Calculated properties

GaAl2As2Sb (I-4m2) by DFT (r2SCAN) → unit-cell volume (12 atoms) 299.6 Å³
InGa4N3Sb2 (Imm2) by DFT (PBEsol) → unit-cell volume 365.0 Å³, number of formula units Z 2
CdI2-type Te₂Zr by rev-vdW-DF2 → unit-cell volume (Z = 1) 89.46 Å³
half-Heusler TiIrAs (F-43m) by r²SCAN+rVV10 → unit-cell volume 203.9 Å³, number of formula units Z 4, volume per atom 16.99 Å³
monoclinic Br₃Cl₂I (C2/c) by r²SCAN+rVV10 → unit-cell volume (Z = 4) 774.0 Å³, volume per atom 32.25 Å³
Mg2CdPbSeTe3 (Pm) by DFT (r2SCAN) → unit-cell volume (8 atoms) 271.8 Å³
monoclinic Ge₂NiPd (P2₁/m) by CHGNet 0.3.0 (machine-learned potential) → unit-cell volume (Z = 2) 122.2 Å³
TiMoCN (R-3m) by PET-OMAD-S (machine-learned potential) → unit-cell volume (hexagonal axes) 235.8 Å³, number of atoms in the cell 24
monoclinic Hf₃S₈Zr (P2/m) by PET-MAD-S 1.6+D3(BJ) (machine-learned potential) → unit-cell volume (12 atoms) 269.3 Å³
Dy5S7 (C2/m) by DFT (r2SCAN) → unit-cell volume 545.0 Å³, number of atoms in the cell 24, volume per atom 22.71 Å³
monoclinic CaGa₂O₄ by hybrid DFT (HSE06) → unit-cell volume (56 atoms) 749.3 Å³
rhombohedral Ga₃InN₄ (R3m) by DFT (LDA) → unit-cell volume (hexagonal axes) 292.7 Å³, number of atoms in the cell 24, volume per atom 12.20 Å³
LaAu5 (F-43m) by DFT (PBEsol) → unit-cell volume (24 atoms) 473.3 Å³, volume per atom 19.72 Å³
cubic Nb₄Te₈Zn (F4̄3m) by r²SCAN+rVV10 → unit-cell volume (Z = 4) 1400 Å³
hexagonal ILi (P6₃mc) by optB88-vdW → unit-cell volume (4 atoms) 130.1 Å³
tetragonal Al₂Co₄FeNb (P4/mmm) by DFT (r2SCAN) → unit-cell volume (8 atoms) 98.88 Å³, volume per atom 12.36 Å³
InSnSb (P63mc) by hybrid DFT (HSE06) → unit-cell volume (6 atoms) 178.7 Å³
GaLuO3 (R32) by DFT (PBE) → unit-cell volume (hexagonal axes, Z = 6) 362.9 Å³
cubic Cr₂O₄Zn (Fd3̄m) by revTPSS → unit-cell volume (Z = 8) 579.6 Å³
wurtzite ZnSe (P63mc) by DFT (PBE) → unit-cell volume (Z = 2) 94.59 Å³
tetragonal GeMn₂PbRh₄ (P4/nmm) by DFT (r2SCAN) → unit-cell volume (16 atoms) 237.8 Å³, volume per atom 14.86 Å³
tetragonal Br₅ClRb₂Zr (I4mm) by mBEEF → unit-cell volume (18 atoms) 634.4 Å³
CsBrF6 (R-3m) by hybrid DFT (HSE06) → unit-cell volume (hexagonal axes, Z = 3) 466.9 Å³, volume per atom 19.46 Å³
cubic Cu₂S (Pn3̄m) by DFT (r2SCAN) → unit-cell volume 118.1 Å³, number of atoms in the cell 6
hexagonal HgSnYb (P6₃mc) by DFT (r2SCAN) → unit-cell volume (Z = 2) 154.4 Å³
B2NP (I-42d) by vdW-DF-cx → unit-cell volume (Z = 4) 138.6 Å³
RbAg2SbTe3 (Cm) by r²SCAN+rVV10 → unit-cell volume (14 atoms) 442.0 Å³
TlMgPS4 (I-4) by r²SCAN+rVV10 → unit-cell volume 340.9 Å³, number of atoms in the cell 14
rhombohedral MgSe₃Ti (R3̄) by MS-PBEl → unit-cell volume (hexagonal axes) 680.2 Å³, number of atoms in the cell 30
orthorhombic CrGaO₆W (Pbcn) by r²SCAN+U → unit-cell volume 369.0 Å³, number of atoms in the cell 36, volume per atom 10.25 Å³
trigonal Cd₂S₃Sn (P3̄m1) by WC → unit-cell volume (Z = 1) 125.6 Å³, volume per atom 20.94 Å³
CdZnSe2 (R3m) by Stillinger-Weber (force field) → unit-cell volume (hexagonal axes) 300.9 Å³, number of atoms in the cell 12, volume per atom 25.08 Å³